Simulation summary

We ran DFT-r2SCAN on Ba2RhIn2 (space group C2/m) and found that its E_above_hull is 29 meV atom⁻¹, its crystal binding energy relative to isolated atoms is 3.37 eV per atom, its electronic density of states at the Fermi level N(E_F) is 0.63 per eV per atom, its bare electronic specific heat coefficient γ is 7.40 mJ/(mol K²) and its calculated density is 6.23 g cm⁻³.